First-principles data

formula	space group	system	theory	remark	binding energy (positive if they attract) (Fermi level at the host's own trapped hole's level) [eV]
monoclinic ZrO2	P21/c, #14	hafnium substitutional on zirconium neighboring a scandium substitutional on zirconium (HfZr–ScZr)	HSE06	the host may rearrange around Sc_Zr(+1)	-0.03